Computed values

crystal  space group  case  theory  remark  result
RbI3  Pnma, #62  Se_I defect, Wyck. 4c, x/a = 0.13, y/b = 0.25, z/c = 0.54  r2SCAN+rVV10 with HSE06 band edges  -  zero-phonon line energy E_ZPL for capture of an electron by the defect with charge 0 1.53 eV; relaxation energy for electron capture in charge state 0 0.65 eV; average vibrational quantum for electron capture by a centre of charge 0 11 meV; lower-bound Huang-Rhys factor for capture of an electron by the defect with charge 0 59.9; classical ΔEb for nonradiative electron capture at charge 0 0.30 eV; vertical emission energy for radiative electron capture by the 0 state 0.89 eV
Cs3AgCd2Br8  P-3m1  -  r2SCAN + SOC  -  valence-band spin-splitting energy 0.00 meV; coefficient α of the SOC-induced valence-band spin splitting 0.00 eV Å; CB spin splitting 0.00 meV; k-linear conduction-band spin-splitting coefficient 0.00 eV Å
Ti2Na5S6  C2/c, #15  -  DFT (r2SCAN)  -  E_f -1.47 eV atom⁻¹
ZrN(100)/AgLaOS(001)  -  -  r2SCAN+rVV10 with HSE06 band edges  this method failed a lab check: a barrier's change between two metals on one substrate  n-SBH 0.287 eV; p-SBH 2.11 eV
HfAg5  P4/mmm  -  WC  -  theoretical bandgap 0.00 eV
Ti6Si2P  P-62m, #189  lattice fixed to that of Ti6Ga2P  MS-PBEl  -  N(E) within ~0.2 eV of EF 0.436 states/eV per atom
Ca2BiVO6  Cmc21  holes  HSE06 + SOC  -  300 K Seebeck coefficient when doped to 1e+18 carriers per cubic centimeter 707 uV/K; 300 K Seebeck coefficient when doped to 1e+19 carriers per cubic centimeter 508 uV/K; 300 K Seebeck coefficient when doped to 1e+20 carriers per cubic centimeter 309 uV/K; 300 K Seebeck coefficient when doped to 1e+21 carriers per cubic centimeter 108 uV/K
Ni7PtCoFe3  Pmmm, #47  (001) biaxial strain, ε = +1%  HSE12s  -  theoretical bandgap 0.00 eV
IrRuNb  P63/mmc, #194  -  DFT (PBEsol)  -  N(E) within ~0.2 eV of EF 0.608 states/eV per atom; polycrystalline shear modulus in the Voigt-Reuss-Hill approximation 101.5 GPa; Young's modulus (Voigt–Reuss–Hill average) 272.6 GPa; elastic stiffness c11 502.1 GPa; elastic stiffness c12 245.8 GPa; elastic stiffness c13 149.1 GPa
VNiO4  Imma, #74  -  DFT (PBEsol)  doubtful  cell volume per atom 9.3 Å^3/atom
KIn2I3  I4/mmm  -  r2SCAN+rVV10  -  normalized first moment of the occupied I 5p projected density of states about the VBM -2.60 eV
PdAs2O6  P-31m, #162  300 K  DFT (r2SCAN)  -  a-axis lattice thermal conductivity 25 W/mK; κph ∥ b 25 W/mK; lattice part of the thermal conductivity along c 14 W/mK
AuCa2  Cmce, #64  uniaxial strain ∥ [100]: +0.5%  DFT (PBEsol)  -  theoretical bandgap 0.00 eV
In3AlN2PAs  P1, #1  -  DFT-LDA  -  ΔE_mix vs. I-4 In4N2PAs and I-4 Al4N2PAs -7.490 meV/atom
D022 Al3Nb  I4/mmm, #139  La_Nb defect, 1 out of 9  hybrid DFT (HSE06)  -  N(E) within ~0.4 eV of EF 0.171 states/eV per atom
Cu3B7O13Br  F-43c  -  r2SCAN+U  -  magnitude of e²qQ/h at the Br site 0.040 MHz; frequency of the uppermost Br NQR line 0.020 MHz
NbGe2(0001)/SiO2(101) (I-42d)  -  -  r2SCAN+rVV10 with HSE06 band edges  this method failed a lab check: a barrier's change between two metals on one substrate  n-SBH 4.01 eV; p-SBH 3.81 eV
Ga3ZnIr4Y2  P-4m2, #115  193Ir Mössbauer spectroscopy  DFT (r2SCAN)  -  average isomer shift relative to Ir metal 0.49 mm/s
Sc2Cu3Ga  R-3m  -  DFT (r2SCAN)  -  electric field gradient Vzz at Sc -0.46 ×10²¹ V/m²; Sc-site field-gradient asymmetry parameter 0.00; magnitude of e²qQ/h at the Sc site 2.47 MHz; frequency of the uppermost Sc NQR line 0.528 MHz; electric field gradient Vzz at Cu -1.46 ×10²¹ V/m²; Cu-site field-gradient asymmetry parameter 0.65
WCs3O3F3  R3, #146  -  DFT (r2SCAN)  -  static εr 8.4
LaAgOS  P4/nmm  Er on La's site, in the growth that favours it most  r2SCAN with HSE06 band edges  The perfect crystal gains by a distortion that a defect or a carrier set off in another calculation, so it is probably unstable at 0 K, and these numbers are for the undistorted form  formation energy in the 0 charge state with the Fermi level at the valence band maximum 0.56 eV
In4NP2As  R3m, #160  -  PET-MAD-S 1.6 (machine-learned potential)  -  elastic stiffness c44 27.02 GPa; polycrystalline Poisson's ratio ν (Hill average) 0.310; calculated Vickers hardness (empirical relation) 4.649 GPa; polycrystalline longitudinal sound velocity 4.566 km s⁻¹; aggregate shear-wave velocity VS 2.395 km s⁻¹; elastic Debye temperature θD 278.1 K
GaSb2BP4  Pm, #6  -  GW (G₀W₀@HSE06)  -  theoretical bandgap 1.65 eV
Y4Ga2N  I4/mmm  -  DFT (r2SCAN)  -  energy width ΔE of the hyperbolic window 0.00 eV; average interband contribution to Im(ε) in the 800–2500 nm range 23